Computed values

## tetragonal LuPt2Si2 (space group P4/nmm), neutral V_Pt defect (5-fold site), 30-atom simulation cell
GGA-PBEsol results
density of states within about 0.4 eV of the Fermi level: 0.456 states/eV per atom

## trigonal LaMgIr2Ga2 (space group P-3m1)
r2SCAN meta-GGA results
energy of formation: -0.7 eV per atom

## orthorhombic ZnWO3F2 (space group Cmcm), Tm_Zn defect
r²SCAN with HSE06 band edges results
remark: further charges may be stable
zero phonon line (hole capture at charge 0): 4.39 eV
relaxation energy (hole capture at charge 0): 0.90 eV
mean phonon energy (hole capture at charge 0): 99 meV
lower bound on the Huang Rhys factor (hole capture at charge 0): 9.1
classical barrier to nonradiative capture (hole capture at charge 0): 3.39 eV
emission peak if radiative (hole capture at charge 0): 3.49 eV

## tetragonal TeO2(110)/trigonal SnSe2(0001)
r²SCAN+rVV10 results
work of separation: 0.198 J/m²
shortest distance across: 3.34 Å
interface dipole: -0.0892 eV